At the PET-MAD-S 1.6 (machine-learned potential) level, PdPt (space group P63/mmc, No. 194) shows a unit-cell volume of 60.77 Å³ and a number of atoms in the cell of 4.